Compound, Symmetry, Method, Remark, Result
LaYTi2O6, P4/mmm, PBEsol, -, volume of the unit cell 116.3 Å³; number of formula units Z 1
ordered Sr0.5Ca0.5Co2B2, F222, PBEsol, -, volume of the unit cell 486.6 Å³; number of atoms in the cell 40
BaLa2ZrO6, P2_1/c, PBEsol, -, volume of the unit cell 335.6 Å³; number of formula units Z 2; volume per atom 16.78 Å³
trigonal Se, P3121, optB88-vdW, doubtful: it relaxed to a cell whose proportions differ from the given one's by over 8%, volume of the unit cell (3 atoms) 80.21 Å³
CsAlS2, C2/c, r2SCAN-L, -, volume of the unit cell (Z = 4) 489.1 Å³
RbKI2Br4, P2/m, r2SCAN+rVV10, -, volume of the unit cell 297.9 Å³; number of formula units Z 1
GaAl2N3, I4/mmm, PBE, -, volume of the unit cell (12 atoms) 107.8 Å³
w-BN, P6_3mc, PBE, -, volume of the unit cell (4 atoms) 23.89 Å³
α-CaSiN2, -, r2SCAN, -, volume of the unit cell (Z = 16) 767.4 Å³
Ti2Ni3Pd3, P6_3/mmc, r2SCAN, -, volume of the unit cell (Z = 2) 211.2 Å³
Co2B, I4/mcm, MACE-MPA-0 (machine-learned potential), -, volume of the unit cell (12 atoms) 103.5 Å³
LaRu2GeC, Cmcm, r2SCAN, -, volume of the unit cell (Z = 4) 332.6 Å³
tetragonal AgI, -, HSE06+D3, -, volume of the unit cell (4 atoms) 117.2 Å³
TiNbZnIn, Pmmm, r2SCAN, -, volume of the unit cell (Z = 1) 69.08 Å³
Na3AgU2Se6, C2/m, r2SCAN+rVV10, -, volume of the unit cell (24 atoms) 602.6 Å³
L12 Ni3Al, -, r2SCAN, -, volume of the unit cell 43.84 Å³; number of formula units Z 1
VSbO5, Pnna, r2SCAN, -, volume of the unit cell (56 atoms) 984.5 Å³
Gd3BiO6, R-3m, r2SCAN, -, volume of the unit cell (hexagonal axes) 874.2 Å³; number of atoms in the cell 60
HfMoCo4, F-43m, AM05, -, volume of the unit cell (24 atoms) 292.8 Å³
In3AsSSe2, Pmn2_1, HSE06, -, volume of the unit cell (14 atoms) 414.8 Å³; volume per atom 29.63 Å³
HfNbInC, P-3m1, PBEsol, -, volume of the unit cell (8 atoms) 130.5 Å³
NbPt3, I4/mmm, MACE-MPA-0 (machine-learned potential), -, volume of the unit cell 128.3 Å³; number of atoms in the cell 8
SnGeS3, P2_1/c, r2SCAN, -, volume of the unit cell 534.4 Å³; number of formula units Z 4
LiMgPtSb, F-43m, PBEsol, -, volume of the unit cell 269.5 Å³; number of formula units Z 4
KFeCl4, P2_1/c, MACE-MPA-0 (machine-learned potential), -, volume of the unit cell 756.1 Å³; number of formula units Z 4
InGa3NSb3, P3m1, SevenNet-0 (machine-learned potential), -, volume of the unit cell 216.4 Å³; number of atoms in the cell 8
Ac2S2Te, P-3m1, PBEsol, -, volume of the unit cell (Z = 1) 160.3 Å³
Sc3Zn2In, P4/mmm, PET-OMat-S (machine-learned potential), -, volume of the unit cell (6 atoms) 120.5 Å³; volume per atom 20.09 Å³
AuHf15O32, P1, r2SCAN, -, volume of the unit cell (96 atoms) 1116 Å³
La2PdCuGe2, P-6m2, r2SCAN, -, volume of the unit cell 136.1 Å³; number of atoms in the cell 6
MgBr2, C2/m, MACE-MPA-0+D3(BJ) (machine-learned potential), -, volume of the unit cell 157.1 Å³; number of atoms in the cell 6
AuBiAs6P8, Pnma, r2SCAN, -, volume of the unit cell (Z = 4) 1561 Å³; volume per atom 24.39 Å³